Calculated properties

| Crystal | Symmetry | Case | Method | Remark | Result |
|---|---|---|---|---|---|
| C13H16Ru | P212121 | at 2 gigapascals | r2SCAN+D3(BJ) | - | computed smallest direct gap 3.335 eV |
| Ag5 Cl12 In2 | C2/m | - | r2SCAN+rVV10 | - | rms displacement at 298 K (Cl, a) 0.173 Å; rms displacement at 298 K (Cl, b) 0.157 Å; rms displacement at 298 K (Cl, c) 0.173 Å |
| Al4 Ga2 Zn5 | C2/m | - | r²SCAN | - | mean Bader basin volume (Zn) 17.4 Å³; mean Bader basin volume (Ga) 18.8 Å³; mean Bader basin volume (Al) 15.2 Å³ |
| Ca1 Ga3 La1 S7 | P21 | hydrogen interstitial, defect formation energy minimized over growth conditions | r2SCAN with HSE06 band edges | - | formation energy with Fermi level at valence band top (charge +1) -0.66 eV; formation energy with Fermi level at valence band top (charge -1) 3.22 eV |
| Ge1 Y2 | Pnma | (201) surface | r2SCAN+rVV10 | - | surface energy 1.22 J/m² |
| RbMnCrSe3 | P21/m | - | r2SCAN+rVV10 | - | hole mass (along b) 0.28 m_e; hole mass (along c) 28 m_e |
| P63/mmc Hf (0001) on a F-43m GaN (111)A substrate | - | - | r2SCAN+rVV10 | - | shortest distance across 2.03 Å; interface dipole -1.07 eV |
| I6 Na1 Rb2 V1 | C2/m | - | HSE06 | - | sizes of the largest moments within atomic spheres (V) 1.99 μB |
| C16H14K2N6O5 | C2 | - | r2SCAN+rVV10 shifted to the HSE06 gap | - | refractive index at long wavelengths 1.74; electronic permittivity 3.04; refractive index at 589 nm 1.79; birefringence at long wavelengths 0.148; birefringence at 589 nm 0.165; Abbe number 21 |
| Au3 Ca1 Y2 | P4/mmm | - | r²SCAN | metallic, and in good metals electrons carry most of the heat | electronic thermal conductivity by Wiedemann Franz at 300 K 35 W/(m K); bulk over shear modulus 2.61; longitudinal sound speed 3.45 km/s; transverse sound speed 1.74 km/s; mean sound speed 1.95 km/s; Debye temperature 203 K; minimum lattice thermal conductivity 0.47 W/(m K) |
| Cl5 Li1 Pu1 Rb1 | C2/c | - | r2SCAN+rVV10 | - | hole mass (along c) 37 m_e |
| Ni1 O4 Sm1 Sr1 | I4mm | (103) surface | r²SCAN | - | surface energy 1.41 J/m² |
| Ga1 Ni1 S7 Y3 | P63 | - | r²SCAN | - | density 4.20 g/cm³; energy above competing phases 5 meV/atom; cohesive energy 5.14 eV/atom |
| chalcopyrite CdSnSb2 | - | (110) surface | r²SCAN | - | surface ionization energy 4.79 eV |
| Ni2 Si2 Sm1 | I4/mmm | - | r²SCAN | - | shear modulus 77.3 GPa; Young's modulus 196 GPa; Poisson ratio 0.27; density 7.06 g/cm³; hydrostatic bulk modulus 142 GPa; universal anisotropy index 0.20 |
| Cu2 Ga1 Mg1 | P63/mmc | - | r²SCAN | - | wavelength (dip in reflectance) 420 nm; reflectance (dip in reflectance) 46 % |
| C40 moly disilicide | - | - | HSE06 | - | computed least direct gap 1.11 eV |
| O10 Sc2 Se3 | P21/c | - | r2SCAN shifted to the HSE06 gap | - | onset of direct absorption at 1 per μm 5.76 eV; computed onset above band gap 0.10 eV; onset of direct absorption at 10 per μm 6.05 eV; direct absorption at 589 nm 0.00 per μm; efficiency of an ideal solar cell 0.5 μm thick by direct absorption 0.0 % |
| C13H10CrO5S | P-1 | - | r2SCAN+rVV10 | - | mean Bader basin volume (Cr) 8.2 Å³; mean Bader basin volume (H) 6.3 Å³; mean Bader basin volume (C) 10.6 Å³; mean Bader basin volume (O) 18.3 Å³; mean Bader basin volume (S) 20.7 Å³ |
| Mo1 Ni3 Zn2 | P4/mmm | - | r²SCAN | - | mean Bader charge (Mo) 0.50 e; mean Bader charge (Ni) -0.31 e; mean Bader charge (Zn) 0.21 e |
| ordered Cd0.5Zn0.5GeAs2 | I-4 | (100) surface | r²SCAN | - | surface energy 0.66 J/m² |
| Be1 Cd1 Te4 Zn2 | I-42m | - | r2SCAN+rVV10 | - | volume 27.9 Å³ per atom |
| KTl2AlF6 | Fm-3m | - | r²SCAN | - | nearest neighbours (Al–F) 1.81 Å; nearest neighbours (K–F) 2.51 Å; nearest neighbours (Tl–F) 3.08 Å |
| CH3OSCl | P21/c | - | r2SCAN+rVV10 | - | distance to the next valence band 0.07 eV |